[DFT (r2SCAN)] Hf2Ti3Ir [P63/mmc, #194]: volume = 18.0 Å³/atom